Calculations on CaNb<sub>2</sub>Se<sub>6</sub> in C2/m, No. 12 with PBEsol yield a unit cell volume (18 atoms) of 486.0 Å³ and a volume per atom of 27.00 Å³.
Calculations on CoAl<sub>6</sub>Ge<sub>2</sub> in P-6, No. 174 with r2SCAN yield a unit cell volume of 146.6 Å³ and a number of formula units Z of 1.
With HSE06+D3, we obtain for TaVMo<sub>2</sub>O<sub>11</sub> in R3m, No. 160 a unit cell volume (hexagonal axes, Z = 3) of 661.8 Å³.
Calculations on LaYAl<sub>2</sub>O<sub>6</sub> in Imm2, No. 44 with LDA yield a unit cell volume of 204.4 Å³ and a number of atoms in the cell of 20.
Calculations on Pb2GeBr6 in C2/m with rVV10 yield a unit cell volume of 603.9 Å³, a number of formula units Z of 2 and a volume per atom of 33.55 Å³.
With LDA, we obtain for ScSe in P63mc a unit cell volume of 101.2 Å³ and a number of formula units Z of 2.
With TM, we obtain for AuCd-type NbPt a unit cell volume of 64.01 Å³ and a number of formula units Z of 2.
Calculations on NiTeO<sub>4</sub> in P2<sub>1</sub>/c, No. 14 with r2SCAN+U yield a unit cell volume of 132.2 Å³ and a number of formula units Z of 2.
With r2SCAN, we obtain for Ru<sub>4</sub>Pt<sub>4</sub>Sb in Pmma, No. 51 a unit cell volume of 285.7 Å³ and a number of atoms in the cell of 18.
Calculations on CaSnSe<sub>2</sub> in P4/mmm, No. 123 with r2SCAN yield a unit cell volume of 107.3 Å³ and a number of atoms in the cell of 4.
With r2SCAN+rVV10, we obtain for Ag<sub>2</sub>Se in P2<sub>1</sub>/c, No. 14 a unit cell volume of 238.1 Å³, a number of atoms in the cell of 12 and a volume per atom of 19.84 Å³.
Calculations on SnPbSe<sub>4</sub>O<sub>12</sub> in P-1, No. 2 with PBEsol yield a unit cell volume of 282.0 Å³ and a number of formula units Z of 1.